optB86b-vdW gives Pt5Ga [P-62m] a volume of the conventional unit cell (Z = 1) of 91.67 Å³ and a volume per atom of 15.28 Å³.
r²SCAN+rVV10 predicts that ZnPdO$_{3}$ [#161] has a volume of the conventional unit cell (hexagonal axes) of 309.9 Å³, a number of atoms in the cell of 30 and a volume per atom of 10.33 Å³.
r²SCAN+rVV10 predicts that C$_{12}$H$_{9}$BNF$_{5}$ [#1] has a volume of the conventional unit cell of 290.1 Å³ and a number of atoms in the cell of 28.
r²SCAN gives As2NdRh2 [P4/nmm] a volume of the conventional unit cell of 181.4 Å³ and a number of formula units Z of 2.
GGA-PBEsol gives beta-LiAsSe$_{2}$ a volume of the conventional unit cell of 330.8 Å³ and a number of atoms in the cell of 16.
HSE gives CaAgAs [#139] a volume of the conventional unit cell of 269.9 Å³ and a number of atoms in the cell of 12.
r²SCAN+rVV10 gives Tl3InMo2O8 [C2] a volume of the conventional unit cell (28 atoms) of 521.6 Å³.
GGA-PBEsol predicts that Ru$_{2}$Pt$_{7}$ [#162] has a volume of the conventional unit cell (9 atoms) of 131.8 Å³.